Bi2(SO4)3 (C2/c), electrons by r2SCAN + spin-orbit coupling (remark: The electrons are so heavy that they may hop rather than move in bands, which the calculation assumes) -> Seebeck coefficient α for a doping density of 1e+18/cm³ at 300 K -708 μV K⁻¹, Seebeck coefficient α for a doping density of 1e+19/cm³ at 300 K -509 μV K⁻¹, Seebeck coefficient α for a doping density of 1e+20/cm³ at 300 K -311 μV K⁻¹, Seebeck coefficient α for a doping density of 1e+21/cm³ at 300 K -118 μV K⁻¹
Si2Se (Cmcm), holes by r2SCAN + spin-orbit coupling (remark: The undoped crystal's own electrons and holes change the coefficient by 10 μV/K or more up to 10¹⁹ per cm³ at 300 K, up to 10²⁰ at 600 K and up to 10²⁰ at 900 K, and the second set's often at heavier doping and lower temperature too. Those values, of which some even have their sign reversed, hang on the gap, and on giving electrons and holes the same relaxation time. r2SCAN usually makes a gap too narrow. HSE06 gives these bands a gap of 0.50 eV) -> Seebeck coefficient α for a doping density of 1e+18/cm³ at 300 K 13 μV K⁻¹, Seebeck coefficient α for a doping density of 1e+19/cm³ at 300 K 162 μV K⁻¹, Seebeck coefficient α for a doping density of 1e+20/cm³ at 300 K 71 μV K⁻¹
rock salt rubidium bromide (Fm-3m), hole carriers by r2SCAN + spin-orbit coupling -> Seebeck coefficient α for a doping density of 1e+18/cm³ at 300 K 679 μV K⁻¹, Seebeck coefficient α for a doping density of 1e+19/cm³ at 300 K 481 μV K⁻¹, Seebeck coefficient α for a doping density of 1e+20/cm³ at 300 K 287 μV K⁻¹, Seebeck coefficient α for a doping density of 1e+21/cm³ at 300 K 126 μV K⁻¹
AlTi4N3 (P63/mmc), electrons by r2SCAN + spin-orbit coupling (remark: The undoped crystal's own electrons and holes change the coefficient by 10 μV/K or more up to 10²¹ per cm³ at 300 K, up to 10²¹ at 600 K and up to 10²¹ at 900 K, and the second set's often at heavier doping and lower temperature too. Those values hang on the overlap, and on giving electrons and holes the same relaxation time. r2SCAN can close a real gap. HSE06 gives these bands no gap) -> Seebeck coefficient α for a doping density of 1e+20/cm³ at 300 K -11 μV K⁻¹, Seebeck coefficient α for a doping density of 1e+21/cm³ at 300 K -41 μV K⁻¹
RbLaO2 (R-3m), electrons by HSE06 + spin-orbit coupling -> Seebeck coefficient α for a doping density of 1e+18/cm³ at 300 K -541 μV K⁻¹, Seebeck coefficient α for a doping density of 1e+19/cm³ at 300 K -344 μV K⁻¹, Seebeck coefficient α for a doping density of 1e+20/cm³ at 300 K -160 μV K⁻¹, Seebeck coefficient α for a doping density of 1e+21/cm³ at 300 K -45 μV K⁻¹
AgAl₃As₂Se₂ (P-4m2), n-type carriers by r2SCAN + spin-orbit coupling -> Seebeck coefficient α for a doping density of 1e+18/cm³ at 300 K -270 μV K⁻¹, Seebeck coefficient α for a doping density of 1e+19/cm³ at 300 K -112 μV K⁻¹, Seebeck coefficient α for a doping density of 1e+20/cm³ at 300 K -73 μV K⁻¹
Ba₃Sr₂Si₂N₆ (C2/c), n-type carriers by r2SCAN + spin-orbit coupling -> Seebeck coefficient α for a doping density of 1e+18/cm³ at 300 K -413 μV K⁻¹, Seebeck coefficient α for a doping density of 1e+19/cm³ at 300 K -222 μV K⁻¹, Seebeck coefficient α for a doping density of 1e+20/cm³ at 300 K -73 μV K⁻¹
CdSiAsP (I2₁2₁2₁), n-type carriers by r2SCAN + spin-orbit coupling -> Seebeck coefficient α for a doping density of 1e+18/cm³ at 300 K -380 μV K⁻¹, Seebeck coefficient α for a doping density of 1e+19/cm³ at 300 K -206 μV K⁻¹, Seebeck coefficient α for a doping density of 1e+20/cm³ at 300 K -93 μV K⁻¹, Seebeck coefficient α for a doping density of 1e+21/cm³ at 300 K -41 μV K⁻¹
cubic cadmium selenide (F-43m), hole carriers by r2SCAN + spin-orbit coupling (remark: The undoped crystal's own electrons and holes change the coefficient by 10 μV/K or more up to 10¹⁸ per cm³ at 900 K, and the second set's often at heavier doping and lower temperature too. Those values hang on the gap, and on giving electrons and holes the same relaxation time. r2SCAN usually makes a gap too narrow. HSE06 gives these bands a gap of 1.39 eV) -> Seebeck coefficient α for a doping density of 1e+18/cm³ at 300 K 508 μV K⁻¹, Seebeck coefficient α for a doping density of 1e+19/cm³ at 300 K 312 μV K⁻¹, Seebeck coefficient α for a doping density of 1e+20/cm³ at 300 K 138 μV K⁻¹, Seebeck coefficient α for a doping density of 1e+21/cm³ at 300 K 49 μV K⁻¹
Si (Ia-3), electrons by r2SCAN + spin-orbit coupling (remark: The undoped crystal's own electrons and holes change the coefficient by 10 μV/K or more up to 10²⁰ per cm³ at 300 K, up to 10²⁰ at 600 K and up to 10²⁰ at 900 K, and the second set's often at heavier doping and lower temperature too. Those values hang on the overlap, and on giving electrons and holes the same relaxation time. r2SCAN can close a real gap. HSE06 gives these bands no gap) -> Seebeck coefficient α for a doping density of 1e+18/cm³ at 300 K -21 μV K⁻¹, Seebeck coefficient α for a doping density of 1e+19/cm³ at 300 K -25 μV K⁻¹, Seebeck coefficient α for a doping density of 1e+20/cm³ at 300 K -33 μV K⁻¹, Seebeck coefficient α for a doping density of 1e+21/cm³ at 300 K -82 μV K⁻¹
CaAl₂Se₄ (Cccm), n-type carriers by r2SCAN + spin-orbit coupling -> Seebeck coefficient α for a doping density of 1e+18/cm³ at 300 K -512 μV K⁻¹, Seebeck coefficient α for a doping density of 1e+19/cm³ at 300 K -319 μV K⁻¹, Seebeck coefficient α for a doping density of 1e+20/cm³ at 300 K -165 μV K⁻¹, Seebeck coefficient α for a doping density of 1e+21/cm³ at 300 K -70 μV K⁻¹
TiSnO₄ (Cmmm), n-type carriers by HSE06 + spin-orbit coupling -> Seebeck coefficient α for a doping density of 1e+18/cm³ at 300 K -441 μV K⁻¹, Seebeck coefficient α for a doping density of 1e+19/cm³ at 300 K -248 μV K⁻¹, Seebeck coefficient α for a doping density of 1e+20/cm³ at 300 K -91 μV K⁻¹, Seebeck coefficient α for a doping density of 1e+21/cm³ at 300 K -25 μV K⁻¹
CuGaI₄ (I-4), n-type carriers by r2SCAN + spin-orbit coupling -> Seebeck coefficient α for a doping density of 1e+18/cm³ at 300 K -517 μV K⁻¹, Seebeck coefficient α for a doping density of 1e+19/cm³ at 300 K -325 μV K⁻¹, Seebeck coefficient α for a doping density of 1e+20/cm³ at 300 K -170 μV K⁻¹, Seebeck coefficient α for a doping density of 1e+21/cm³ at 300 K -65 μV K⁻¹
KBiP₂S₆ (P2₁), hole carriers by HSE06 + spin-orbit coupling -> Seebeck coefficient α for a doping density of 1e+18/cm³ at 300 K 607 μV K⁻¹, Seebeck coefficient α for a doping density of 1e+19/cm³ at 300 K 410 μV K⁻¹, Seebeck coefficient α for a doping density of 1e+20/cm³ at 300 K 225 μV K⁻¹, Seebeck coefficient α for a doping density of 1e+21/cm³ at 300 K 78 μV K⁻¹
CaGa₂As₂ (R-3m), hole carriers by r2SCAN + spin-orbit coupling (remark: The undoped crystal's own electrons and holes change the coefficient by 10 μV/K or more up to 10¹⁹ per cm³ at 600 K and up to 10¹⁹ at 900 K, and the second set's often at heavier doping and lower temperature too. Those values hang on the gap, and on giving electrons and holes the same relaxation time. r2SCAN usually makes a gap too narrow. HSE06 gives these bands a gap of 0.38 eV) -> Seebeck coefficient α for a doping density of 1e+18/cm³ at 300 K 239 μV K⁻¹, Seebeck coefficient α for a doping density of 1e+19/cm³ at 300 K 97 μV K⁻¹, Seebeck coefficient α for a doping density of 1e+20/cm³ at 300 K 33 μV K⁻¹
BiCu₂AlSe₄ (I-42m), hole carriers by r2SCAN + spin-orbit coupling (remark: The undoped crystal's own electrons and holes change the coefficient by 10 μV/K or more up to 10¹⁹ per cm³ at 300 K, up to 10²⁰ at 600 K and up to 10²⁰ at 900 K, and the second set's often at heavier doping and lower temperature too. Those values hang on the gap, and on giving electrons and holes the same relaxation time. r2SCAN usually makes a gap too narrow. HSE06 gives these bands a gap of 0.38 eV) -> Seebeck coefficient α for a doping density of 1e+18/cm³ at 300 K 148 μV K⁻¹, Seebeck coefficient α for a doping density of 1e+19/cm³ at 300 K 313 μV K⁻¹, Seebeck coefficient α for a doping density of 1e+20/cm³ at 300 K 201 μV K⁻¹, Seebeck coefficient α for a doping density of 1e+21/cm³ at 300 K 63 μV K⁻¹